Computed values

formula  space group  theory  result
CoSn4Bi  C2/c, monoclinic  r2SCAN meta-GGA  μ_Co 0.73 Bohr magnetons
Ba2YPoO6  R-3, rhombohedral  r2SCAN meta-GGA  μ_Po 0.08 Bohr magnetons; μ_O 0.10 Bohr magnetons
Gd3Al4AmO12  Pm, monoclinic  r2SCAN meta-GGA  μ_Am -5.45 Bohr magnetons
CoRhP  Pnma, orthorhombic  r2SCAN meta-GGA  μ_Co 0.70 Bohr magnetons; μ_Rh 0.08 Bohr magnetons
CoCrSe3  Cmc21  r2SCAN meta-GGA  μ_Co 1.72 Bohr magnetons; μ_Cr 2.83 Bohr magnetons
Ag2PdF7  C2/c, monoclinic  r2SCAN meta-GGA  μ_Ag 0.27 Bohr magnetons; μ_Pd 0.04 Bohr magnetons
CaNi5  P6/mmm, hexagonal  r2SCAN meta-GGA  μ_Ca -0.05 Bohr magnetons
NaAmGeO4  Pnma, orthorhombic  r2SCAN meta-GGA  μ_Am 5.36 Bohr magnetons